DFT results

Calculations on the Ba7Al13(10-10) surface [P-3m1] (terminated by Ba (out of Ba3Al), with 2 Al beneath and, on the other side, terminated by Ba2Al (out of Ba3Al), with 2 Al beneath) with DFT-r2SCAN yield a mean E_surf of 0.68 J/m2 and an average tensile surface stress (τ11 + τ22)/2 of 0.5 N/m.